crystal; symmetry; functional; result
CrAlPtSe4; No. 10; r²SCAN+rVV10; "cell volume V 612.9 Å³; number of formula units Z 4; volume per atom 21.89 Å³"
ScSb2; No. 129; r²SCAN+rVV10; "volume of the unit cell 147.6 Å³; number of atoms in the cell 6; volume per atom 24.60 Å³"
ordered Hg0.75Zn0.25Te; No. 121; HSE06+D3; "volume of the unit cell 508.5 Å³; number of atoms in the cell 16"
GaB5As6; No. 25; MACE-MPA-0 (machine-learned potential); unit cell volume (Z = 1) 180.7 Å³
Ti3Br2Cl4; P3m1; BEEF-vdW; "unit cell volume 200.2 Å³; number of atoms in the cell 9"
Be3Zn2SeTe4; R3m; SG4; "cell volume V (hexagonal axes) 693.9 Å³; number of atoms in the cell 30"
Sn3Ru2NiMg3; No. 189; r²SCAN; cell volume (9 atoms) 154.2 Å³
Al4PdNaAs2; No. 166; PBEsol; unit cell volume (hexagonal axes, 24 atoms) 475.4 Å³
InTi2LaC; No. 123; PBEsol; "unit cell volume 95.81 Å³; number of formula units Z 1"
Ga3InAlN5; R3m; LDA; "cell volume V (hexagonal axes) 289.8 Å³; number of formula units Z 3"
GaB2P3; No. 44; PBEsol; "volume of the unit cell 167.7 Å³; number of atoms in the cell 12"
CdAuSb; No. 216; PBE; "volume of the unit cell 297.5 Å³; number of formula units Z 4"
KHF2; R-3m; PBEsol; unit cell volume (hexagonal axes, Z = 3) 204.3 Å³
CaMg4Te5; I4/mmm; r²SCAN+rVV10; "unit cell volume 545.8 Å³; number of formula units Z 2"
NiCoSi4; No. 74; SevenNet-0 (machine-learned potential); unit cell volume (48 atoms) 628.7 Å³
ordered NiSe0.5S0.5; No. 187; PBE; "unit cell volume 57.82 Å³; number of atoms in the cell 4"